Simulation summary

Compound, Space group, Functional, Result
Al2Pt2LaMg, P-3m1, MACE-MPA-0 (machine-learned potential), volume of the unit cell 120.2 Å³; number of formula units Z 1; volume per atom 20.03 Å³
TlSrO2Br, P2_1/m, MACE-MPA-0 (machine-learned potential), unit cell volume (Z = 2) 255.5 Å³; volume per atom 25.55 Å³
HfWN, P3m1, PBEsol, conventional cell volume 40.18 Å³; number of formula units Z 1
CuRu5W2, Amm2, r2SCAN, unit-cell volume 221.1 Å³; number of formula units Z 2
Bi2La5O12, C2/m, r2SCAN, conventional cell volume (Z = 2) 633.5 Å³; volume per atom 16.67 Å³
Be2TiSi, R-3m, r2SCAN, volume of the unit cell (hexagonal axes) 404.6 Å³; number of formula units Z 9; volume per atom 11.24 Å³
Cu3La, Pmma, r²SCAN+rVV10, cell volume 139.1 Å³; number of formula units Z 2; volume per atom 17.39 Å³
LaOCl, P4/nmm, LDA, conventional cell volume 110.1 Å³; number of atoms in the cell 6
perovskite TiCdO3, Pnma, r2SCAN, unit-cell volume 219.6 Å³; number of formula units Z 4; volume per atom 10.98 Å³
SnSiO4, Cmmm, PET-OMat-S+D3(BJ) (machine-learned potential), volume of the conventional unit cell 120.6 Å³; number of formula units Z 2
Sr3BaSi4O12, C2, r2SCAN, conventional cell volume 565.6 Å³; number of formula units Z 2
Ga3B2P5, R3m, PBEsol, "unit cell volume (hexagonal axes, Z = 3) 496.0 Å³"
IrCaSr2, Pnma, PET-OMat-S (machine-learned potential), unit cell volume (16 atoms) 540.1 Å³
VSbO5, P-1, r2SCAN, volume of the conventional unit cell (Z = 2) 200.9 Å³; volume per atom 14.35 Å³
Gd2CuO4, I4/mmm, r²SCAN+U, unit cell volume 178.9 Å³; number of formula units Z 2
Sn2Au2Ag3Pd, Pm, PBE, unit cell volume 150.8 Å³; number of atoms in the cell 8
beta′-ZnAu, -, LDA, volume of the conventional unit cell (Z = 1) 29.79 Å³
post-perovskite Ga2O3, -, GFN1-xTB (tight binding), unit-cell volume (Z = 4) 205.7 Å³; volume per atom 10.28 Å³
BaAg6Al4, P-6m2, r2SCAN, volume of the unit cell (11 atoms) 216.8 Å³; volume per atom 19.71 Å³
AlGa5P3As3, Cm, PBEsol, unit-cell volume (24 atoms) 513.4 Å³
NbVC2, R-3m, PBEsol, cell volume (hexagonal axes) 118.8 Å³; number of formula units Z 3
Pt3PdS3Te, Pm, r2SCAN, cell volume 164.7 Å³; number of atoms in the cell 8
Zr3As4, I-43d, PBEsol, cell volume V (Z = 4) 526.2 Å³; volume per atom 18.79 Å³
ZnCoSr2O2S2, P3m1, PBEsol, cell volume V 146.0 Å³; number of formula units Z 1; volume per atom 18.24 Å³
PuS2O8, R3, r²SCAN+U, unit-cell volume (hexagonal axes) 1625 Å³; number of formula units Z 9
LiRbCsSb, P2_1/m, SCAN+rVV10, conventional cell volume (8 atoms) 323.0 Å³
Ag2Pd5, C2/c, r2SCAN, conventional cell volume 436.6 Å³; number of atoms in the cell 28
Au3Ga5Al, P3m1, r2SCAN, cell volume V 168.4 Å³; number of formula units Z 1; volume per atom 18.71 Å³
In8Sb3PAs4, R3m, PBEsol, conventional cell volume (hexagonal axes) 1450 Å³; number of formula units Z 3
In3AlP4, Pm-3m, LDA, conventional cell volume 152.7 Å³; number of atoms in the cell 8
CrSrO4, I4_1/a, r2SCAN, conventional cell volume (Z = 4) 331.9 Å³
Ba3Sc2Cr2As2O5, I4/mmm, r2SCAN, unit cell volume (28 atoms) 502.6 Å³